- t-tellurium, As at a substitutional site, optimal growth conditions for forming the defect: r2SCAN+rVV10 with HSE06 band edges formation energy for E_F in the middle of the band gap 0.26 eV
- Ge(SeO3)2 [P21/c], S on O's site, site 4e at 0.29 0.71 0.59, in the growth that favours it most: r2SCAN with HSE06 band edges (remark: further charges may be stable) formation energy for E_F in the middle of the band gap 2.93 eV